Computed values

- La8Au2In in C2/m: r2SCAN mean Bader basin volume (La) 29.8 Å³, mean Bader basin volume (Au) 35.9 Å³, mean Bader basin volume (In) 43.1 Å³
- VNiAl2 in P4/mmm: r2SCAN unscreened plasma energy of free electrons 3.11 eV, lowest plasmon 18.16 eV, sunlight absorbed by an opaque piece 49 %, daylight through a 10 nm film 23 %, width of hyperbolic range 0.00 eV, mean interband ε2 from 800 to 2500 nm 26
- Ti2Ni in I4/mcm: r2SCAN states at the Fermi level 0.97 per eV per atom
- Ba3P2Se8 in P-3m1: r2SCAN+rVV10 electron density of states mass 0.37 m_e, effective density of conduction states at 300 K 5.6e+18 per cm³, distance to the next conduction band 0.62 eV, hole mass 0.60 m_e, hole density of states mass 1.3 m_e, effective density of valence states at 300 K 3.7e+19 per cm³